Computed values

MgNH (P4/nmm), temperature: 300, carriers: electrons, doping: 19 / strained cells' stresses (r2SCAN+rVV10) / longitudinal elastic modulus (AMSET input): 72 GPa
tetragonal Mg2Zn3SeS4 (#119) / strained cells' stresses (r2SCAN) / longitudinal elastic modulus (AMSET input): 103 GPa
ZnB2S4 (I-4), temperature: 300, carriers: holes, doping: 19 / r2SCAN meta-GGA / longitudinal elastic modulus (AMSET input): 161 GPa
NaBeN (P4/nmm), temperature: 300, carriers: electrons, doping: 19 / strained cells' stresses (r2SCAN+rVV10) / longitudinal elastic modulus (AMSET input): 175 GPa
Li4MgSeS2 (R-3m), temperature: 300, bands: hse06, carriers: holes, doping: 19 / strained cells' stresses (r2SCAN) / longitudinal elastic modulus (AMSET input): 90 GPa
sp-BeP2N4, temperature: 300, bands: hse06, carriers: electrons, doping: 19 / strained cells' stresses (r2SCAN) / longitudinal elastic modulus (AMSET input): 650 GPa
Ca2GeO4 (Pnma) / strained cells' stresses (r2SCAN) / longitudinal elastic modulus (AMSET input): 157 GPa
trigonal ZrSeS (#156), temperature: 300, bands: hse06, carriers: electrons, doping: 19 / strained cells' stresses (r2SCAN+rVV10) / longitudinal elastic modulus (AMSET input): 68 GPa
rhombohedral Zn3Ga2Se6 (#146) / strained cells' stresses (r2SCAN) / longitudinal elastic modulus (AMSET input): 81 GPa
cubic ZnAs2N4 (#227), temperature: 300, bands: hse06, carriers: electrons, doping: 19 / strained cells' stresses (r2SCAN) / longitudinal elastic modulus (AMSET input): 404 GPa
Ag2ZnSiS4 (Pc), temperature: 300, bands: hse06, carriers: holes, doping: 19 / strained cells' stresses (r2SCAN) / longitudinal elastic modulus (AMSET input): 94 GPa
trigonal InSi2SCl (#156), temperature: 300, bands: hse06, carriers: electrons, doping: 19 / strained cells' stresses (r2SCAN+rVV10) / longitudinal elastic modulus (AMSET input): 59 GPa
Mg2PoI2 (R-3m), temperature: 300, bands: hse06, carriers: holes, doping: 19 / strained cells' stresses (r2SCAN+rVV10) / longitudinal elastic modulus (AMSET input): 41 GPa
rock-salt BaTe, temperature: 300, bands: hse06, carriers: electrons, doping: 19 / strained cells' stresses (r2SCAN+rVV10) / longitudinal elastic modulus (AMSET input): 57 GPa
rhombohedral NaScS2 (#166), temperature: 300, bands: hse06, carriers: holes, doping: 19 / strained cells' stresses (r2SCAN) / longitudinal elastic modulus (AMSET input): 109 GPa
tetragonal K2TlTaTe4 (#121), temperature: 300, carriers: holes, doping: 19 / strained cells' stresses (r2SCAN+rVV10) / longitudinal elastic modulus (AMSET input): 24 GPa
hexagonal AgCl (#194), temperature: 300, carriers: holes, doping: 19 / strained cells' stresses (r2SCAN+rVV10) / longitudinal elastic modulus (AMSET input): 65 GPa
tetragonal Be2PdS3 (#131), temperature: 300, bands: hse06, carriers: holes, doping: 19 / strained cells' stresses (r2SCAN) / longitudinal elastic modulus (AMSET input): 158 GPa